First-principles data

optB88-vdW predicts that orthorhombic lanthanum silver oxide (LaAgO₃) (#40) has a unit-cell volume (Z = 4) of 307.5 Å³.
r2SCAN+rVV10 gives trigonal Si₅C₅H₂ (#164) a unit-cell volume (Z = 2) of 245.3 Å³.
DFT-PBEsol gives monoclinic lithium thallium zinc selenide (LiTlZnSe₂) (#12) a unit-cell volume of 462.3 Å³ and a number of atoms in the cell of 20.
DFT-r2SCAN predicts that monoclinic intermetallic Ti₈Mo₂Os (#12) has a unit-cell volume (22 atoms) of 355.7 Å³.
DFT-r2SCAN predicts that monoclinic Zr₃ON (#12) has a unit-cell volume of 289.2 Å³ and a number of formula units Z of 4.
HISS predicts that tetragonal Ti₂PdNiZn₂In₂ (#115) has a unit-cell volume (8 atoms) of 124.7 Å³.
MACE-MPA-0 (a learned potential that was trained on PBE), at its own relaxed structure and not DFT's gives delta-HfN a unit-cell volume (8 atoms) of 93.20 Å³.
r2SCAN+D4 gives alpha-MoTe₂ a unit-cell volume of 155.3 Å³ and a number of atoms in the cell of 6.
DFT-PBEsol predicts that hexagonal intermetallic TaWCo₆ (#187) has a unit-cell volume of 91.14 Å³ and a number of atoms in the cell of 8.
DFT (LDA) predicts that orthorhombic GeSi₃O₈ (#65) has a unit-cell volume of 194.1 Å³ and a number of formula units Z of 2.
DFT-PBEsol gives cubic barium zirconium lead oxide (Ba₂ZrPbO₆) (#225) a unit-cell volume (40 atoms) of 602.6 Å³.
HSE12 gives CdAlAsTe (R3m) a unit-cell volume (hexagonal axes, Z = 3) of 336.3 Å³.
DFT (LDA) gives tetragonal aluminum yttrium nitride (Al₅YN₆) (#123) a unit-cell volume (12 atoms) of 113.2 Å³.
DFT-HSE06 gives TaMo2 (P4/mmm) a unit-cell volume of 96.84 Å³ and a number of formula units Z of 2.
DFT (LDA) gives tetragonal vanadium zirconium nitride (VZr₂N₃) (#139) (remark: not the ground state; doubtful) a unit-cell volume of 128.7 Å³ and a number of atoms in the cell of 12.
r2SCAN+rVV10 gives tetragonal RbSbOF₄ (#83) a unit-cell volume of 117.6 Å³ and a number of formula units Z of 1.